Calculated properties

| Compound | Space group | System | Functional | Remark | Result |
|---|---|---|---|---|---|
| Sc5Sb4S | I4/mmm | - | r²SCAN | - | states at the Fermi level per eV per atom of its element (Sc 3d) 0.42; states at the Fermi level per eV per atom of its element (Sb 5s) 0.002; states at the Fermi level per eV per atom of its element (Sb 5p) 0.091; states at the Fermi level per eV per atom of its element (S 3p) 0.033 |
| orthorhombic ordered LaAuZn2In0.5Ga0.5 | #21 | - | SevenNet-0 (machine-learned potential) | - | bulk modulus 78 GPa |
| tetragonal ScTiCu4 (110) | #123 | top layer ScTiCu4, then ScTiCu4 | r²SCAN | - | surface energy 1.60 J/m² |
| α-MnSO4 (001) | - | top layer half a plane of Mn, then O | r2SCAN+U | - | moment within spheres of topmost atoms (Mn) 4.08 μB |
| a-ZrLaON (23.4 at.% Zr, 15.6 at.% La, 42.7 at.% O and 18.3 at.% N) | - | - | r2SCAN+rVV10 | a learned potential made the glass; this method failed its lab check; its conductivities tend to be low | Allen-Feldman thermal conductivity (600 K) 0.894 W/(m K) |
| hexagonal WV3S8 | #187 | - | rVV10 | - | lowest optical phonon at the zone centre (negative if imaginary) 17.61 cm⁻¹ |
| trigonal ScMg7N2 | #164 | - | r²SCAN | - | net moment 0.00 μB per atom |
| TiRh4Zn2Al | P4/mmm | Ta substituting for Ti, 1 in 4 | GGA-PBEsol | - | substitution energy 0.52 eV |
| trigonal RbTl3Cr2Cl9 | #164 | - | r2SCAN+U+rVV10 | - | electron density of states mass 1.0 m_e; effective density of conduction states at 300 K 2.6e+19 per cm³; distance to the next conduction band of its spin 0.13 eV; distance to the conduction bottom of the other spin 1.74 eV; hole mass 3.1 m_e; hole density of states mass 2.9 m_e |
| monoclinic CaVSi2O7 | #5 | - | r2SCAN+U | - | volume 11.2 Å³ per atom |
| orthorhombic SrCa4Pd | #71 | - | r²SCAN | - | mean Bader charge (Sr) 0.70 e; mean Bader charge (Ca) 0.62 e; mean Bader charge (Pd) -3.18 e |
| trigonal AgRhAsO6 | #163 | - | r²SCAN | - | log moment slope with log volume 2.87; hydrostatic bulk modulus 97.2 GPa |
| Fm-3m NdSb(100)/R-3m CuInO2(01-12) stack | - | - | r2SCAN+rVV10 | this method failed a lab check: work of separation | work of separation 1.03 J/m² |
| monoclinic CdIn2GeSbAs3 | #8 | -0.75% strain applied along the [010] axis | HSE | - | theoretical band gap 0.31 eV |
| tetragonal BaAg6Si2 | #123 | - | r²SCAN | - | mean Bader basin volume (Ba) 24.6 Å³; mean Bader basin volume (Ag) 19.0 Å³; mean Bader basin volume (Si) 20.0 Å³ |
| trigonal AlGa2As2Sb | #156 | - | PET-OMat-S (machine-learned potential) | - | lowest optical phonon at the zone centre (negative if imaginary) 47.44 cm⁻¹; mean lattice thermal conductivity at 300 K 17.18 W/(m K); lattice thermal conductivity across the c axis at 300 K 18.38 W/(m K); lattice thermal conductivity along the c axis at 300 K 14.78 W/(m K); mean lattice thermal conductivity at 300 K with a single isotope of each element 17.46 W/(m K) |